DFT results

With r2SCAN, we obtain for the monoclinic Ta2NiP (001) surface (space group P21/m) (outermost layer Ta, subsurface P) a tensile surface stress averaged over directions of -2.1 N/m.
Calculations on monoclinic Sc2Cr4Al3C3 (space group C2/c) with r2SCAN yield an elastic constant (C44) of 107 GPa, an elastic constant (C55) of 104 GPa, an elastic constant (C66) of 128 GPa, an elastic constant (C15) of 1.2 GPa, an elastic constant (C25) of 0.5 GPa and an elastic constant (C35) of -1.5 GPa.